Simulation summary

crystal  symmetry  functional  remark  result
Cd5S2Se2Te  I-4m2  r2SCAN  -  cell volume V 571.3 Å³; number of formula units Z 2; volume per atom 28.56 Å³
La3Si2  P4/mbm, no. 127  r²SCAN+D4  -  cell volume V 279.4 Å³; number of formula units Z 2
Co2Nb5Ta  I4/mmm, no. 139  PBEsol  -  cell volume V 251.4 Å³; number of formula units Z 2; volume per atom 15.71 Å³
MoF5  C2/m, no. 12  rev-vdW-DF2  -  cell volume V 706.1 Å³; number of formula units Z 8
NaBO2  R-3c, no. 167  r²SCAN+rVV10  -  cell volume V (hexagonal axes, 72 atoms) 757.4 Å³; volume per atom 10.52 Å³
Nb2Y2CSi2  C2/m, no. 12  PET-OMat-S (machine-learned potential)  -  cell volume V (14 atoms) 263.8 Å³; volume per atom 18.85 Å³
Ru2SrAs2  I4/mmm, no. 139  r²SCAN+rVV10  -  cell volume V 195.2 Å³; number of atoms in the cell 10
CdBi2S4  R-3m, no. 166  HSE06+D3  -  cell volume V (hexagonal axes) 486.1 Å³; number of atoms in the cell 21
Ni17Sr5Ge8  Amm2, no. 38  PBE  -  cell volume V (60 atoms) 959.4 Å³; volume per atom 15.99 Å³
Pb4Ni3Pt  R3m, no. 160  MACE-MPA-0 (machine-learned potential)  -  cell volume V (hexagonal axes, Z = 3) 477.0 Å³; volume per atom 19.88 Å³
V2MoRh  P4/mmm  MACE-MPA-0 (machine-learned potential)  -  cell volume V (Z = 1) 56.94 Å³; volume per atom 14.23 Å³
SnGeSi2O8  P3, no. 143  rigid-ion Morse (force field)  -  cell volume V 229.6 Å³; number of formula units Z 1; volume per atom 19.13 Å³
VBaBr6  R-3, no. 148  GAM  doubtful: it relaxed to a cell whose proportions differ from the given one's by over 8%  cell volume V (hexagonal axes) 803.9 Å³; number of formula units Z 3; volume per atom 33.50 Å³
CaYO4N  Cmm2, no. 35  HSE06  -  cell volume V 208.7 Å³; number of atoms in the cell 14
Al3InSe4  Pm-3m  SOGGA  -  cell volume V 166.0 Å³; number of atoms in the cell 8; volume per atom 20.75 Å³
FePt4Pd3  I4/mmm  MACE-MPA-0 (machine-learned potential)  -  cell volume V 242.3 Å³; number of atoms in the cell 16
ZrHf2S4Te2  P3m1, no. 156  SCAN+rVV10  -  cell volume V (9 atoms) 224.2 Å³
HfZrSi  I4/mmm, no. 139  PET-OMat-S (machine-learned potential)  -  cell volume V 233.1 Å³; number of atoms in the cell 12
KNaZnSiSe4  P4/nbm  r²SCAN+rVV10  -  cell volume V (16 atoms) 377.9 Å³
MgZn5O6  P3m1  PBEsol  -  cell volume V 141.7 Å³; number of formula units Z 1
Bi2Lu2AsCl  P3m1, no. 156  PBE+D3(BJ)  -  cell volume V (Z = 2) 329.8 Å³
CuBaSi2P3  P21/m, no. 11  AM05  -  cell volume V 293.4 Å³; number of atoms in the cell 14
GaCrTiC  P-6m2, no. 187  r2SCAN  -  cell volume V (Z = 2) 101.2 Å³
scheelite-type MoCaO4  -  optB86b-vdW  -  cell volume V 310.8 Å³; number of atoms in the cell 24; volume per atom 12.95 Å³
ZrNbVW  F-43m  LDA  -  cell volume V 259.0 Å³; number of atoms in the cell 16
HfZrCo4  F-43m  LDA  -  cell volume V 302.1 Å³; number of formula units Z 4
SnPbZnMgTe4  P2/m, no. 10  PBEsol  -  cell volume V 225.2 Å³; number of formula units Z 1
Mo2WN3  C2/m, no. 12  PET-MAD-S 1.6 (machine-learned potential)  -  cell volume V (24 atoms) 239.5 Å³
ordered Zn0.75Hg0.25S  P-43m, no. 215  PBE+D3  -  cell volume V 167.4 Å³; number of atoms in the cell 8; volume per atom 20.93 Å³
defect chalcopyrite CdGa2S4  I-4  PBEsol  -  cell volume V 309.9 Å³; number of formula units Z 2
Sc4GeO8  C2/m, no. 12  MACE-MPA-0 (machine-learned potential)  -  cell volume V 320.4 Å³; number of formula units Z 2; volume per atom 12.32 Å³
GaSeBr7  Pc, no. 7  r²SCAN+D3(BJ)  -  cell volume V 607.2 Å³; number of atoms in the cell 18